First-principles data

crystal  symmetry  theory  phonon contribution to the electrical resistivity at 300 K [μΩ cm]
KMn7O12  Im-3  phonons alone in PBEsol, with the spins held in order, at 300 K  111.38